With SCAN, we obtain for MnPt (space group P4/mmm) a unit-cell volume (2 atoms) of 28.58 Å³.
Calculations on CdHgSe₂ (space group R3m) with DFT (LDA) yield a unit cell volume (hexagonal axes) of 330.2 Å³, a number of atoms in the cell of 12 and a volume per atom of 27.52 Å³.
With DFT (r2SCAN), we obtain for TbMgIn (space group P6̄2m) a volume of the conventional unit cell of 228.7 Å³, a number of atoms in the cell of 9 and a volume per atom of 25.41 Å³.
With DFT (PBEsol), we obtain for Sr2TeSeV4O16 (space group C2/m) a unit cell volume (48 atoms) of 722.3 Å³.
With DFT (r2SCAN), we obtain for ZrNi₂B₂ (space group I4/mmm) a cell volume of 102.9 Å³, a number of atoms in the cell of 10 and a volume per atom of 10.29 Å³.
With GFN1-xTB (tight binding), we obtain for In₂Al₅P₇ (space group I4̄m2) a conventional cell volume (Z = 2) of 639.8 Å³ and a volume per atom of 22.85 Å³.
With r2SCAN+rVV10, we obtain for Zn₂SnAs₃ (space group Cc) a volume of the conventional unit cell (24 atoms) of 571.0 Å³.
With r2SCAN-L, we obtain for TaRh₂Ni (space group P4/mmm) a unit-cell volume (4 atoms) of 55.83 Å³ and a volume per atom of 13.96 Å³.
Calculations on Sr₃B₂S₆ (space group C2/c) with r2SCANh yield a unit cell volume of 1030 Å³ and a number of formula units Z of 4.
Calculations on GdPuBr₆ (space group C2) with r2SCAN+rVV10 yield a conventional cell volume (Z = 2) of 575.2 Å³.
With DFT (PBE), we obtain for EuNi₅InAs₂ (space group P4/mmm) a cell volume of 139.2 Å³ and a number of formula units Z of 1.
Calculations on nevskite (bismuth monoselenide) with vdW-DF3-opt1 yield a volume of the unit cell (Z = 6) of 351.3 Å³.
Calculations on TaMo (space group Pm3̄m) with MACE-MPA-0 (machine-learned potential) yield a unit-cell volume of 33.77 Å³ and a number of atoms in the cell of 2.
With DFT (r2SCAN), we obtain for Sr₃Si₂O₇ (space group P2₁/c) a cell volume (Z = 4) of 733.9 Å³ and a volume per atom of 15.29 Å³.
Calculations on LiNiPdSb (space group P4/nmm) with DFT (r2SCAN) yield a volume of the conventional unit cell of 115.6 Å³ and a number of atoms in the cell of 8.
With DFT (PBE), we obtain for TmCo₂C (space group P6₂22) a cell volume of 148.2 Å³ and a number of atoms in the cell of 12.
Calculations on MgPbSeS (space group P1) with HISS yield a cell volume V (Z = 2) of 210.8 Å³ and a volume per atom of 26.35 Å³.
With HSEsol, we obtain for Ti4O7 (space group P-1) a conventional cell volume of 227.9 Å³ and a number of atoms in the cell of 22.
Calculations on BaCdAg₂Zn (space group F222) with HISS yield a unit cell volume (Z = 4) of 519.9 Å³ and a volume per atom of 25.99 Å³.
With DFT (PBEsol), we obtain for Zr₃Ge₃N₈ (space group R3̄m) a volume of the unit cell (hexagonal axes) of 495.6 Å³ and a number of atoms in the cell of 42.
Calculations on RbCe₂Br₆ (space group C2/c) with r2SCAN+U yield a unit cell volume of 1464 Å³ and a number of formula units Z of 4.
Calculations on IrNi (space group Pmmn) with MACE-MPA-0 (machine-learned potential) yield a unit cell volume of 51.69 Å³, a number of formula units Z of 2 and a volume per atom of 12.92 Å³.
With CHGNet 0.3.0 (machine-learned potential), we obtain for rock-salt SrTe (space group Fm-3m) a cell volume (8 atoms) of 301.2 Å³.
Calculations on Cs₂SnPbI₆ (space group P4/mmm) with PET-MAD-S 1.6 (machine-learned potential) yield a unit cell volume of 497.1 Å³ and a number of formula units Z of 1.